First-principles data

compound & symmetry & theory & remark & result \\
\hline
K4La7Cl25 & Pm & r2SCAN & - & net magnetic moment 0.00 μB/formula unit \\
MnLiO2 & P-421m & r2SCAN+U & - & total magnetic moment 0.00 μB per formula unit \\
Al3CuO6 & P2/m & r2SCAN & - & total spin moment 0.00 μB/formula unit \\
Hf3LaN4 & P63/mmc & r2SCAN & - & total spin moment 0.00 μB per formula unit \\
Zn3Hg8CuSe12 & P1 & r2SCAN+rVV10 & - & magnetic moment per formula unit 0.00 μB \\
Tl2MoNaF6 & Fm-3m & PBEsol & - & net moment 3.0 μB/formula unit \\
In3Mg2Li & Pmma & PBEsol & - & total magnetic moment per formula unit 0.00 μB \\
Pt2MnMg & Pmmm & HSE12 & - & total magnetic moment 0.00 μB/formula unit \\
PdPbO2 & Pccm & r2SCAN+rVV10 & - & magnetic moment 0.00 μB per formula unit \\
Ni9Pt2Fe & Cmmm & PBE & another spin order may be lower & total magnetic moment 9.56 μB/formula unit \\
FeNaF3 & Cmcm & r2SCAN & other calculations of this phase find no net moment & total magnetic moment 4.0 μB/formula unit \\
Cr4BiAgO14 & I4 & r2SCAN & - & total spin moment per formula unit 0.00 μB \\